First-principles data

According to MS1, orthorhombic NbTaAl2 (space group No. 65) has a formation energy of -0.27 eV/atom. According to PBEsol, hexagonal Mg2HgO3 (space group No. 187) has an elastic constant C11 of 140.8 GPa, an elastic constant C12 of 141.4 GPa, an elastic constant C13 of 88.14 GPa, an elastic constant C33 of 142.9 GPa and an elastic constant C44 of 40.82 GPa.